DFT results

With r²SCAN, we obtain for Y₂Rh₂Si in C2/c, No. 15 an interband ε2 (3 eV) of 13 and an interband ε2 (5 eV) of 7.6.